Computed values

Formula, Space group, Functional, Remark, Result
C, Fmmm, r2SCAN+rVV10, elastically unstable, elastic constant C44 -3.2 GPa; elastic constant C55 8.8 GPa; elastic constant C66 454 GPa
C11H8N2OPbS, P-1, r2SCAN+rVV10, -, EFG tensor eigenvalue Vzz for Pb -25.6 ×10²¹ V/m²; EFG asymmetry parameter η at the Pb site 0.08; EFG tensor eigenvalue Vzz for O 12.5 ×10²¹ V/m²; EFG asymmetry parameter η at the O site 0.34; unsigned quadrupole coupling constant (QCC) of O 7.72 MHz; position of the highest-frequency peak in the oxygen NQR spectrum 2.27 MHz